Simulation summary

Q: What does r2SCAN+SOC give for Ag2BiAsO6 (C2, no. 5) (-1.2% uniaxial strain parallel to [100])?
A: The strain energy is 0.887 meV per atom and the uniaxial stress σ (positive in tension) is -1.689 GPa.

Q: What does r2SCAN+D3(BJ)-ATM give for P substituting for N in ScZrN (P3m1) (1 in 9)?
A: The mean density of states in a window of roughly ±0.4 eV centred on EF is 0.689 states/eV per atom.